Calculated properties

Formula	Symmetry	Method	Calculated single-spin-channel band gap [eV]
cubic AlV<sub>2</sub>Te<sub>4</sub>	Fd-3m	HSE06	0.60